Calculated properties

orthorhombic BaTeF6 (Fdd2, #43), mobile holes (h⁺)
functional: r²SCAN + SOC
remark: The holes are so heavy that they may hop rather than move in bands, which the calculation assumes
Seebeck coefficient at 900 K and a carrier concentration of 1e+18 cm⁻³: 846 uV/K
Seebeck coefficient at 900 K and a carrier concentration of 1e+19 cm⁻³: 648 uV/K
Seebeck coefficient at 900 K and a carrier concentration of 1e+20 cm⁻³: 449 uV/K
Seebeck coefficient at 900 K and a carrier concentration of 1e+21 cm⁻³: 250 uV/K